crystal & space group & case & theory & remark & result \\
\hline
La$_3$ZnGaSe$_7$ & P6$_3$ & lanthanum vacancy (VLa), in the growth that favours it most & r2SCAN+rVV10 with HSE06 band edges & - & midgap formation energy 1.57 eV \\
crystalline AlNb on amorphous Al2O3 with 7 O/nm² between them & - & - & DFT-r2SCAN & a learned potential made the glass & vacuum work function of the separated metal slab 4.306 eV; rigid work of separation 2.096 J/m² \\
crystalline Rh/a-HfO$_2$, with 7 O/nm² at the interface & - & - & r2SCAN with HSE06 band edges & a learned potential made the glass; doubtful & p-SBH 2.006 eV \\
Ba$_2$InAlSe$_5$ & Cmc2$_1$ & (130) face, 2 Se termination above 2 Se & r2SCAN+rVV10 & - & occupied surface-state energy referenced to the valence band top 0.20 eV; isotropic surface stress f (tensile positive) 0.5 N/m \\
LiGdNiSn & F$\bar{4}$3m & - & DFT-r2SCAN & - & ΔE to next VB (same spin) 0.13 eV \\
CuV$_2$F$_{12}$ & P$\bar{1}$ & - & r2SCAN+rVV10 & - & mean vibrational wavenumber of the Cu sublattice 210 cm-1; mean vibrational wavenumber of the V sublattice 390 cm-1; mean vibrational wavenumber of the F sublattice 326 cm-1 \\
Mg$_3$PdCu$_2$ & P$\bar{3}$m1 & - & DFT-r2SCAN & - & interband part of Im ε(ω) at a photon energy of 3 eV 5.5; interband part of Im ε(ω) at a photon energy of 5 eV 4.5 \\
La$_2$Pb$_5$Sn$_3$ & Cmmm & (010) face & PET-MAD, on structures that it relaxed and DFT didn't & on (010), next to Pb & H$_2$O dissociation barrier starting from the gas-phase molecule, with energies and relaxed structures from a machine-learned interatomic potential 1.32 eV; activation energy for H$_2$O* dissociation (ML potential energies and geometries) 1.53 eV; transition-state energy for H$_2$O dissociation (MLIP energies and geometries) 1.32 eV; dissociative adsorption energy of H$_2$O with fragments on neighboring sites, relaxed and evaluated with a machine-learned potential 0.89 eV \\